compound; symmetry; functional; remark; result
Be1 Cd2 Te3; Imm2; r2SCAN; -; "cell volume 366.2 Å³; number of atoms in the cell 12"
Au4 Yb1; I4/m; PBE; -; unit cell volume (10 atoms) 196.1 Å³
full-Heusler Co2MnGa; -; SevenNet-l3i5 (machine-learned potential); -; volume of the unit cell (16 atoms) 187.0 Å³
Ca6 Ga1 In1 O2; Fm-3m; optB88-vdW; -; "conventional cell volume 889.8 Å³; number of formula units Z 4; volume per atom 22.24 Å³"
Ag2SnTe2; Pm; r2SCAN+rVV10; -; conventional cell volume (Z = 1) 138.9 Å³
Mg1 Rh1 Zr1; P4/nmm; r2SCAN+rVV10; -; unit-cell volume (6 atoms) 108.0 Å³
Cr1 Mg4 Zn9; C2/m; PBE; -; "conventional cell volume 480.5 Å³; number of formula units Z 2"
Ni2 Ta1 Te2; Pnma; r2SCAN+rVV10; -; "conventional cell volume (20 atoms) 395.4 Å³; volume per atom 19.77 Å³"
Cu1 In1 Y4; P21/m; PBEsol; -; "volume of the conventional unit cell 309.7 Å³; number of formula units Z 2"
Au1 Cu1 Ga2 La1; P4/nmm; PBEsol; -; "cell volume (10 atoms) 189.3 Å³; volume per atom 18.93 Å³"
Fe1 La2 Mg1 Se6; R-3; r2SCAN; doubtful; "conventional cell volume (hexagonal axes) 738.1 Å³; number of formula units Z 3"
Ga1 N1 Sc2 Y1; P4/mmm; r2SCAN; -; "cell volume 91.20 Å³; number of atoms in the cell 5; volume per atom 18.24 Å³"
In1 Mg1 Rh2; Cmcm; AM05; -; "cell volume 246.4 Å³; number of atoms in the cell 16; volume per atom 15.40 Å³"
SrRh2O4; P21/m; r2SCAN; -; "unit cell volume 187.2 Å³; number of formula units Z 2"
As1 Ga1 In2 Sb2; P3m1; MACE-MPA-0 (machine-learned potential); -; "cell volume V 382.3 Å³; number of atoms in the cell 12"
Pt4 Ta1; I4/m; r2SCAN; -; unit cell volume (Z = 2) 155.8 Å³